Simulation summary

* Pt(Se0.243S0.757)2 in No. 164, disordered solid solution: HSE06 gaps to the conduction edge at other points (near k = (0.28, 0.33, 0.05)) 1.12 eV, gaps to the conduction edge at other points (near k = (0.11, 0.17, 0.45)) 1.19 eV
* MgSi0.5Ge0.5P2 in No. 122, disordered solid solution: HSE06 gaps to the conduction edge at other points (near k = (0.1, 0, 1)) 2.30 eV